DFT results

r2SCAN run on ClF5Np2 (space group No. 71) finished: size of the spin moment per neptunium atom with spin-orbit interaction included = 3.24 Bohr magnetons
r2SCAN+rVV10 run on Co2SeS (space group P2) finished: max. atomic-sphere spin moment m_s = 1.69 Bohr magnetons
a photodiode's simulation (drift-diffusion, with HSE06's gap and AMSET on r2SCAN's bands) run on Cd3Se2Te (space group No. 43) finished: photodiode 3 dB bandwidth = 13.95 GHz, product of 3 dB bandwidth and QE = 13.95 GHz, photocurrent density at saturation = 979.6 A/cm², quantum efficiency at a wavelength of 670 nm = 100 %
r2SCANh run on Be4C5N10Zn (space group No. 131) finished: calculated minimum direct energy gap = 3.70 eV, mass density = 1.67 g/cm^3, ΔE vs. competing phases = 80 meV/atom
r2SCAN run on BaF4Fe (space group No. 36) finished: m_spin(Fe) = 3.36 Bohr magnetons; vs experimental value: ordered moment = 4.2 μB (for Fe)
r2SCAN run on FeMn3Ta2 (space group No. 166) finished: size of the spin moment per iron atom with spin-orbit interaction included = 2.09 Bohr magnetons
MACE-MPA-0 (machine-learned potential) run on Cu4Sc3Ti (space group No. 123) finished: min. optical phonon freq. at Γ (imag. as negative) = 70.06 cm^-1
r2SCAN run on Sr2Pd4P3 (space group I-4m2) finished: mean net atomic charge of Sr from Bader analysis = 1.42 e, mean net atomic charge of Pd from Bader analysis = -0.30 e, mean net atomic charge of P from Bader analysis = -0.55 e
r2SCAN run on Co4GeNi5 (space group No. 65) (remark: the magnetic order is undecided) finished: largest local moment = 2.02 Bohr magnetons, μ_0M = 1.04 T, modulus of the electron spin polarization P(E_F) = 64 %, energy of the lowest non-ferromagnetic order relative to the ferromagnetic state = 0.2 meV per magnetic atom
r2SCAN+U shifted to the HSE06 gap run on F8NaSr2U (space group No. 139) finished: calculated blueshift of the absorption onset from the bandgap = 0.99 eV, absorption threshold for vertical transitions at α = 10 μm⁻¹ = 8.45 eV, direct-transition absorption coefficient α(589 nm) = 0.00 per μm, theoretical maximum power conversion efficiency of a 0.5 μm thick solar cell from direct absorption = 1.3 %
r2SCAN+rVV10 run on ZnAs(001)/Ta2O5(100) finished: interfacial work of separation = 0.44 J/m², shortest distance across the interface = 2.05 Å, interface dipole potential = 0.17 eV
PET-MAD, harmonic, on a structure that the potential relaxed and DFT didn't run on S5Y3 (space group No. 14) finished: minimum optical mode frequency at Γ from a machine-learning force field (MLFF, imaginary modes negative) = 39 cm^-1, MLIP highest zone-center phonon frequency without the non-analytical correction = 411 cm^-1, lowest phonon frequency at cell-doubling wavevectors from a machine-learning potential (negative if imaginary) = 20 cm^-1, frequency of the most unstable phonon mode with a machine-learned interatomic potential (negative, or 0 if all modes are stable) = 0 cm^-1, phonon ω_max (MLIP) = 411 cm^-1, average vibrational frequency calculated with a machine-learned force field = 203 cm^-1